Computed values

When La$_5$Ir$_2$ in C2/c, No. 15 is calculated with r2SCAN meta-GGA, the computed band gap is 0.0 eV.
We ran HSE06 hybrid DFT on B-site Mg neighboring a N antisite on the B site in h-boron nitride and found that its binding energy of the complex (isolated defects minus complex) for $\mathrm{Mg_{B}}^{•}$ + $\mathrm{N_{B}}^{•}$ -> ($\mathrm{Mg_{B}}$-$\mathrm{N_{B}}$)$^{••}$ is 1.34 eV, its binding energy of the complex (isolated defects minus complex) for $\mathrm{Mg_{B}}^{×}$ + $\mathrm{N_{B}}^{•}$ -> ($\mathrm{Mg_{B}}$-$\mathrm{N_{B}}$)$^{•}$ is 2.06 eV, its binding energy of the complex (isolated defects minus complex) for $\mathrm{Mg_{B}}$′ + $\mathrm{N_{B}}^{•}$ -> ($\mathrm{Mg_{B}}$-$\mathrm{N_{B}}$)$^{×}$ is 2.04 eV and its binding energy of the complex (isolated defects minus complex) for $\mathrm{Mg_{B}}$′ + $\mathrm{N_{B}}^{×}$ -> ($\mathrm{Mg_{B}}$-$\mathrm{N_{B}}$)′ is 0.53 eV.
When Be2Zn3S4Se in I-4m2 (+2.4% shear strain between [100] and [001]) is calculated with r2SCAN meta-GGA, the ΔE vs. the undeformed cell is 1.858 meV atom⁻¹ and the shear stress is 1.377 GPa.
We ran r²SCAN+rVV10 on R-3m B13C2(01-12) on Pmc21 AlGaN2(100) [wurtzite (11-20)] (remark: this method failed a lab check: work of separation) and found that its ideal work of separation (W$_{sep}$) is 4.13 J/m2.
We ran r²SCAN+rVV10 on GeAs$_4$Se$_7$ in P$\bar{3}$m1, No. 164 and found that its rigidity modulus is 27.6 GPa, its Young's modulus (Y) is 67.9 GPa, its Poisson's ratio (μ) is 0.23, its mass per unit volume is 5.60 g/cm3, its bulk modulus of elasticity is 36.8 GPa and its elastic anisotropy (universal index) is 1.6.
We ran r2SCAN meta-GGA on Sc$_4$Pd$_2$CuAg in R$\bar{3}$m, No. 166 and found that its plasma frequency is 5.36 eV, its rms Fermi velocity ⟨v_F²⟩^(1/2) is 5.36 ×10⁵ m/s, its figure of merit ρ$_{0λ}$ is 9.60 ×10⁻¹⁶ Ω m², its lowest plasma frequency ω$_p$ is 5.33 eV, its largest principal value of ω$_p$ is 5.40 eV and its ρ$_{0λ}$ along the best axis is 9.60 ×10⁻¹⁶ Ω m².
We ran r2SCAN meta-GGA on RuIr$_7$ in Fm$\bar{3}$m, No. 225 and found that its lowest zone-center optical phonon frequency (negative if imaginary) is 109.0 cm⁻¹.
When SrNiAlSi$_2$ in I$\bar{4}$m2, No. 119 is calculated with r2SCAN meta-GGA, the unscreened plasma energy of the conduction electrons is 4.10 eV, the minimum Drude plasma frequency over polarization directions is 3.16 eV, the lowest bulk plasmon energy is 15.22 eV, the interband transition threshold is 0.42 eV, the solar absorptance of an opaque sample is 51 % and the luminous transmittance of a 10 nm thick film is 26 %.
When Ta$_6$MnRu in I4/mmm, No. 139 is calculated with r2SCAN meta-GGA, the plasma frequency is 5.56 eV, the rms Fermi velocity ⟨v_F²⟩^(1/2) is 6.35 ×10⁵ m/s, the figure of merit ρ$_{0λ}$ is 11.0 ×10⁻¹⁶ Ω m², the lowest plasma frequency ω$_p$ is 3.98 eV, the largest principal value of ω$_p$ is 6.21 eV and the ρ$_{0λ}$ along the best axis is 8.94 ×10⁻¹⁶ Ω m².
When n-type carriers in As$_2$Se$_3$ (diarsenic triselenide) in R$\bar{3}$m, No. 166 is calculated with HSE06+SOC, the S (600 K, doping 1e+18 cm⁻³) is -468 uV/K, the S (600 K, doping 1e+19 cm⁻³) is -289 uV/K, the S (600 K, doping 1e+20 cm⁻³) is -154 uV/K and the S (600 K, doping 1e+21 cm⁻³) is -87 uV/K.
When Hf4NiAuP2 in Pm is calculated with r2SCAN meta-GGA, the maximum ρλ over the transport axes is 56.0 ×10⁻¹⁶ Ω m².
When the interface of strontium hafnate with LaAl$_{0.5}$Y$_{0.5}$O$_3$, strained to LaAl$_{0.5}$Y$_{0.5}$O$_3$ (001) is calculated with a dielectric-dependent hybrid+SOC, the E$_v$(SrHfO$_3$) - E$_v$(LaAl$_{0.5}$Y$_{0.5}$O$_3$) is -0.352 eV, the computed energy gap of SrHfO$_3$ is 6.319 eV and the computed energy gap of LaAl$_{0.5}$Y$_{0.5}$O$_3$ is 6.715 eV.
We ran r²SCAN+rVV10 on HgSn$_2$Bi$_2$ in C2/m, No. 12 and found that its unscreened plasma energy of the conduction electrons is 7.63 eV, its minimum Drude plasma frequency over polarization directions is 7.12 eV, its lowest bulk plasmon energy is 12.97 eV, its −ε′/ε″ (633 nm) is 1.5, its solar absorptance of an opaque sample is 18 % and its luminous transmittance of a 10 nm thick film is 16 %.
We ran r2SCAN meta-GGA on Y$_3$Mn$_2$Co$_7$ in R$\bar{3}$m, No. 166 and found that its rigidity modulus is 36.3 GPa, its Young's modulus (Y) is 98.9 GPa, its Poisson's ratio (μ) is 0.36, its mass per unit volume is 7.20 g/cm3, its bulk modulus of elasticity is 118 GPa and its elastic anisotropy (universal index) is 1.5.
When K$_2$NaMgF$_6$ in Fm$\bar{3}$m, No. 225 is calculated with r2SCAN meta-GGA, the F 2p projected DOS at the Fermi level (states/eV per F atom) is 1.34.
When Sr$_4$SnPbO$_8$ in C2/m, No. 12 (using the Sr$_4$TiSnO$_8$ cell parameters) is calculated with SG4, the orientationally averaged electronic relative permittivity ε$_r$,∞ is 4.200 and the direction-averaged n(0) is 2.049.
When diamond cubic Si in Fd-3m is calculated with r2SCAN meta-GGA, the per-atom electron population of the occupied Si(3p) states is 2.8 and the VBM-referenced center of mass of the occupied Si 3p partial DOS is -3.65 eV.
When the (11-20) surface of LiHf2ZrRu2Ir3Al2Si in P3m1 is calculated with r2SCAN meta-GGA, the specific surface energy is 2.2 J/m2.
When Zn$_2$In$_2$O$_5$ in R3m, No. 160 is calculated with r2SCAN meta-GGA, the maximum polar-mode LO frequency ω$_{LO}$ is 728 cm⁻¹.
When Pr$_2$HfS$_5$ in Pnma, No. 62 is calculated with r2SCAN meta-GGA (remark: 4f moments left out), the magnetic moment is 0.0 μB per atom.
We ran r²SCAN+U+rVV10 and HSE06 on Cs2WBr6 in Fm-3m and found that its static k value is 6.
When MnB$_4$O$_7$ (manganese(II) tetraborate) in Pmn2$_1$, No. 31 (double counting: following, bands: pbesol, kelvin: 600) is calculated with PBEsol+DMFT at 600 K, the magnetic-ion contribution to the states at the poorer edge of the DMFT gap (0 if there is no gap or a wide band sets it) is 21 %.
We ran PET-OMat-S (machine-learned potential) on HfTiNi$_6$ in P$\bar{6}$m2, No. 187 and found that its lowest zone-center optical phonon frequency (negative if imaginary) is 117.8 cm⁻¹.
When poitevinite (CuSO$_4$·H$_2$O) is calculated with r2SCAN meta-GGA, the single-axis rms displacement u$_{rms}$ (Cu, 0 K) is 0.045 angstrom, the single-axis rms displacement u$_{rms}$ (H, 0 K) is 0.137 angstrom, the single-axis rms displacement u$_{rms}$ (S, 0 K) is 0.042 angstrom and the single-axis rms displacement u$_{rms}$ (O, 0 K) is 0.063 angstrom.